| Crystal | Symmetry | Method | Energy above hull (E_hull) [meV per atom] | Atomization energy per atom [eV/atom] | Volumetric mass density [g cm⁻³] | experiment |
|---|---|---|---|---|---|---|
| post-perovskite sodium magnesium fluoride | - | DFT (r2SCAN) | 28 | 4.57 | 3.18 | NaMgF3 (orthorhombic perovskite, Pnma): density = 3.058 g/cm³ (298 K) |
| Ca8N4S | F-43m | DFT (r2SCAN) | 55 | 4.09 | 2.33 | - |